Calculated properties

Compound  Symmetry  Functional  Phonon-limited resistivity at 77 K by Ziman's formula in r2SCAN, with any correction for spin-orbit coupling [μΩ cm]
hexagonal Ir2B  P6_3/mmc  the Boltzmann equation for a metal (r2SCAN, scaled by Ziman's formula, with PBEsol's spin-orbit correction)  2.47